PBEsol run on beta-MoGe2 (I4/mmm, tetragonal), element: Ge finished: principal EFG component V_zz at Ge = -0.55 10²¹ V/m², EFG asymmetry parameter η at Ge = 0.00, quadrupole coupling of ⁷³Ge = 2.60 MHz, frequency of ⁷³Ge's highest NQR line = 0.43 MHz